CuAu-ordered Ga0.5Al0.5N was studied in r2SCAN meta-GGA, where its CV,m at 50 K equals 2.2 J/(mol K), its CV,m at 100 K equals 9.2 J/(mol K), its CV,m at 200 K equals 22.6 J/(mol K), its CV,m at 298 K equals 32.4 J/(mol K), its CV,m at 600 K equals 44.0 J/(mol K) and its CV,m at 1000 K equals 47.6 J/(mol K).

Within r2SCAN meta-GGA, AlPtSr2O6 (P-1) is found to have a CV,m at 50 K of 32 J/(mol K), a CV,m at 100 K of 90 J/(mol K), a CV,m at 200 K of 163 J/(mol K), a CV,m at 298 K of 198 J/(mol K), a CV,m at 600 K of 233 J/(mol K) and a CV,m at 1000 K of 243 J/(mol K).

AgCu7 (Fm-3m) was studied in r2SCAN meta-GGA, where its CV,m at 50 K equals 56.0 J/(mol K), its CV,m at 100 K equals 132.0 J/(mol K), its CV,m at 200 K equals 178.4 J/(mol K), its CV,m at 298 K equals 189.6 J/(mol K), its CV,m at 600 K equals 196.8 J/(mol K) and its CV,m at 1000 K equals 198.4 J/(mol K).

Within r²SCAN+rVV10, Y2TeSe2 (Immm) is found to have a CV,m at 50 K of 50.0 J/(mol K), a CV,m at 100 K of 92.0 J/(mol K), a CV,m at 200 K of 115.0 J/(mol K), a CV,m at 298 K of 120.0 J/(mol K), a CV,m at 600 K of 123.5 J/(mol K) and a CV,m at 1000 K of 124.5 J/(mol K).

CdI2-type cobalt dioxide (CoO2) was studied in r²SCAN+U+rVV10, where its CV,m at 50 K equals 3.9 J/(mol K), its CV,m at 100 K equals 12.3 J/(mol K), its CV,m at 200 K equals 34.2 J/(mol K), its CV,m at 298 K equals 49.8 J/(mol K), its CV,m at 600 K equals 67.2 J/(mol K) and its CV,m at 1000 K equals 72.0 J/(mol K).

Within r²SCAN+rVV10, ordered Mg0.5Hg0.5Se (Cm) is found to have a CV,m at 50 K of 20.6 J/(mol K), a CV,m at 100 K of 34.0 J/(mol K), a CV,m at 200 K of 44.2 J/(mol K), a CV,m at 298 K of 47.2 J/(mol K), a CV,m at 600 K of 49.2 J/(mol K) and a CV,m at 1000 K of 49.6 J/(mol K).

TlGaSe2 (thallium gallium diselenide) (I4/mcm) was studied in r²SCAN+rVV10, where its CV,m at 50 K equals 49.2 J/(mol K), its CV,m at 100 K equals 75.6 J/(mol K), its CV,m at 200 K equals 91.6 J/(mol K), its CV,m at 298 K equals 96.0 J/(mol K), its CV,m at 600 K equals 98.8 J/(mol K) and its CV,m at 1000 K equals 99.6 J/(mol K).

Within r2SCAN meta-GGA, Ga8Ag3Er3 (Immm) is found to have a CV,m at 50 K of 147 J/(mol K), a CV,m at 100 K of 262 J/(mol K), a CV,m at 200 K of 322 J/(mol K), a CV,m at 298 K of 336 J/(mol K), a CV,m at 600 K of 346 J/(mol K) and a CV,m at 1000 K of 349 J/(mol K).

Within r2SCAN meta-GGA, ordered PtSe0.25S0.75 (P-4m2) is found to have a CV,m at 50 K of 12.4 J/(mol K), a CV,m at 100 K of 25.0 J/(mol K), a CV,m at 200 K of 38.8 J/(mol K), a CV,m at 298 K of 44.0 J/(mol K), a CV,m at 600 K of 48.2 J/(mol K) and a CV,m at 1000 K of 49.4 J/(mol K).

Within r²SCAN+U, angelellite (Fe4O11As2) is found to have a CV,m at 50 K of 36 J/(mol K), a CV,m at 100 K of 119 J/(mol K), a CV,m at 200 K of 243 J/(mol K), a CV,m at 298 K of 311 J/(mol K), a CV,m at 600 K of 386 J/(mol K) and a CV,m at 1000 K of 410 J/(mol K).

TiSb3S8 (R-3m) was studied in r²SCAN+rVV10, where its CV,m at 50 K equals 71 J/(mol K), its CV,m at 100 K equals 164 J/(mol K), its CV,m at 200 K equals 250 J/(mol K), its CV,m at 298 K equals 275 J/(mol K), its CV,m at 600 K equals 293 J/(mol K) and its CV,m at 1000 K equals 298 J/(mol K).

W2CuLi2O8 (P-1) was studied in r2SCAN meta-GGA, where its CV,m at 50 K equals 34 J/(mol K), its CV,m at 100 K equals 91 J/(mol K), its CV,m at 200 K equals 186 J/(mol K), its CV,m at 298 K equals 238 J/(mol K), its CV,m at 600 K equals 296 J/(mol K) and its CV,m at 1000 K equals 313 J/(mol K).

ordered Ba0.75Ca0.25Se (Cmmm) was studied in r²SCAN+rVV10, where its CV,m at 50 K equals 24.6 J/(mol K), its CV,m at 100 K equals 40.6 J/(mol K), its CV,m at 200 K equals 47.2 J/(mol K), its CV,m at 298 K equals 48.6 J/(mol K), its CV,m at 600 K equals 49.6 J/(mol K) and its CV,m at 1000 K equals 49.8 J/(mol K).

PtAlCrO6 (P42nm) was studied in r2SCAN meta-GGA, where its CV,m at 50 K equals 9.9 J/(mol K), its CV,m at 100 K equals 40.5 J/(mol K), its CV,m at 200 K equals 109.8 J/(mol K), its CV,m at 298 K equals 153.9 J/(mol K), its CV,m at 600 K equals 202.5 J/(mol K) and its CV,m at 1000 K equals 216.0 J/(mol K).

Within r²SCAN+rVV10, C6H9N3S3 (P63/m) is found to have a CV,m at 50 K of 52 J/(mol K), a CV,m at 100 K of 109 J/(mol K), a CV,m at 200 K of 172 J/(mol K), a CV,m at 298 K of 223 J/(mol K), a CV,m at 600 K of 338 J/(mol K) and a CV,m at 1000 K of 416 J/(mol K).

Experimentally, La2Se3 (I-43d) has a heat capacity of 125.6 J/(mol K) (298.15 K, low-temperature calorimetry). Within r²SCAN+rVV10, La2Se3 (lanthanum(III) selenide) (Pnma) is found to have a CV,m at 50 K of 52.0 J/(mol K), a CV,m at 100 K of 96.0 J/(mol K), a CV,m at 200 K of 116.5 J/(mol K), a CV,m at 298 K of 121.0 J/(mol K), a CV,m at 600 K of 123.5 J/(mol K) and a CV,m at 1000 K of 124.5 J/(mol K).

antiferroelectric lead magnesium tungstate (Pb2MgWO6) was studied in r2SCAN meta-GGA, where its CV,m at 50 K equals 55 J/(mol K), its CV,m at 100 K equals 104 J/(mol K), its CV,m at 200 K equals 169 J/(mol K), its CV,m at 298 K equals 201 J/(mol K), its CV,m at 600 K equals 234 J/(mol K) and its CV,m at 1000 K equals 244 J/(mol K).

Al2Ge2O7 (C2/c) was studied in r2SCAN meta-GGA, where its CV,m at 50 K equals 20 J/(mol K), its CV,m at 100 K equals 64 J/(mol K), its CV,m at 200 K equals 136 J/(mol K), its CV,m at 298 K equals 183 J/(mol K), its CV,m at 600 K equals 242 J/(mol K) and its CV,m at 1000 K equals 262 J/(mol K).

Within r2SCAN meta-GGA, V2Cr2MgS8 (Imm2) is found to have a CV,m at 50 K of 48 J/(mol K), a CV,m at 100 K of 142 J/(mol K), a CV,m at 200 K of 250 J/(mol K), a CV,m at 298 K of 286 J/(mol K), a CV,m at 600 K of 315 J/(mol K) and a CV,m at 1000 K of 321 J/(mol K).

BaB4O7 (Pnma) was studied in r2SCAN meta-GGA, where its CV,m at 50 K equals 16 J/(mol K), its CV,m at 100 K equals 44 J/(mol K), its CV,m at 200 K equals 106 J/(mol K), its CV,m at 298 K equals 157 J/(mol K), its CV,m at 600 K equals 242 J/(mol K) and its CV,m at 1000 K equals 276 J/(mol K).

Within r²SCAN+rVV10, SrBa2Sb2 (P-3m1) is found to have a CV,m at 50 K of 78.5 J/(mol K), a CV,m at 100 K of 109.5 J/(mol K), a CV,m at 200 K of 120.5 J/(mol K), a CV,m at 298 K of 123.0 J/(mol K), a CV,m at 600 K of 124.0 J/(mol K) and a CV,m at 1000 K of 124.5 J/(mol K).

Al3CuP2Se2 (P-4m2) was studied in r2SCAN meta-GGA, where its CV,m at 50 K equals 40.0 J/(mol K), its CV,m at 100 K equals 91.2 J/(mol K), its CV,m at 200 K equals 150.4 J/(mol K), its CV,m at 298 K equals 173.6 J/(mol K), its CV,m at 600 K equals 192.0 J/(mol K) and its CV,m at 1000 K equals 196.8 J/(mol K).

NaCa2IO6 (P21/c) was studied in r2SCAN meta-GGA, where its CV,m at 50 K equals 27 J/(mol K), its CV,m at 100 K equals 79 J/(mol K), its CV,m at 200 K equals 152 J/(mol K), its CV,m at 298 K equals 191 J/(mol K), its CV,m at 600 K equals 231 J/(mol K) and its CV,m at 1000 K equals 242 J/(mol K).

SrFe2S4O12 (P2/m) was studied in r²SCAN+U, where its CV,m at 50 K equals 57 J/(mol K), its CV,m at 100 K equals 150 J/(mol K), its CV,m at 200 K equals 268 J/(mol K), its CV,m at 298 K equals 334 J/(mol K), its CV,m at 600 K equals 424 J/(mol K) and its CV,m at 1000 K equals 454 J/(mol K).

In the lab, WSi2 (I4/mmm) shows a heat capacity of 64.27 J/(mol K) (298.15 K). C11b tungsten disilicide (WSi2) was studied in r2SCAN meta-GGA, where its CV,m at 50 K equals 6.3 J/(mol K), its CV,m at 100 K equals 26.1 J/(mol K), its CV,m at 200 K equals 53.4 J/(mol K), its CV,m at 298 K equals 63.6 J/(mol K), its CV,m at 600 K equals 71.7 J/(mol K) and its CV,m at 1000 K equals 73.8 J/(mol K).

Within r2SCAN meta-GGA, Sr2LuRuO6 (P21/c) is found to have a CV,m at 50 K of 41 J/(mol K), a CV,m at 100 K of 100 J/(mol K), a CV,m at 200 K of 169 J/(mol K), a CV,m at 298 K of 203 J/(mol K), a CV,m at 600 K of 235 J/(mol K) and a CV,m at 1000 K of 244 J/(mol K).

In2ZnTe3S (P1) was studied in r²SCAN+rVV10, where its CV,m at 50 K equals 76.3 J/(mol K), its CV,m at 100 K equals 127.4 J/(mol K), its CV,m at 200 K equals 158.9 J/(mol K), its CV,m at 298 K equals 167.3 J/(mol K), its CV,m at 600 K equals 172.9 J/(mol K) and its CV,m at 1000 K equals 173.6 J/(mol K).

Within r2SCAN meta-GGA, CaInAlS4 (Cmcm) is found to have a CV,m at 50 K of 41.3 J/(mol K), a CV,m at 100 K of 88.2 J/(mol K), a CV,m at 200 K of 137.2 J/(mol K), a CV,m at 298 K of 155.4 J/(mol K), a CV,m at 600 K of 169.4 J/(mol K) and a CV,m at 1000 K of 172.9 J/(mol K).

Within r²SCAN+rVV10, Ga2BaTe2S2 (Cccm) is found to have a CV,m at 50 K of 68.6 J/(mol K), a CV,m at 100 K of 117.6 J/(mol K), a CV,m at 200 K of 154.0 J/(mol K), a CV,m at 298 K of 164.5 J/(mol K), a CV,m at 600 K of 172.2 J/(mol K) and a CV,m at 1000 K of 173.6 J/(mol K).

Ti3Ge (I-4) was studied in r2SCAN meta-GGA, where its CV,m at 50 K equals 17.2 J/(mol K), its CV,m at 100 K equals 52.8 J/(mol K), its CV,m at 200 K equals 83.2 J/(mol K), its CV,m at 298 K equals 91.6 J/(mol K), its CV,m at 600 K equals 97.6 J/(mol K) and its CV,m at 1000 K equals 99.2 J/(mol K).

Measurements on Zr (P63/mmc) find a heat capacity of 25.2 J/(mol K) (273 to 373 K). omega-zirconium (Zr) (P6/mmm) was studied in r2SCAN meta-GGA, where its CV,m at 50 K equals 9.0 J/(mol K), its CV,m at 100 K equals 18.4 J/(mol K), its CV,m at 200 K equals 23.0 J/(mol K), its CV,m at 298 K equals 24.0 J/(mol K), its CV,m at 600 K equals 24.7 J/(mol K) and its CV,m at 1000 K equals 24.9 J/(mol K).

Be3ZnSe4 (P-43m) was studied in r2SCAN meta-GGA, where its CV,m at 50 K equals 37.6 J/(mol K), its CV,m at 100 K equals 86.4 J/(mol K), its CV,m at 200 K equals 142.4 J/(mol K), its CV,m at 298 K equals 168.0 J/(mol K), its CV,m at 600 K equals 190.4 J/(mol K) and its CV,m at 1000 K equals 196.0 J/(mol K).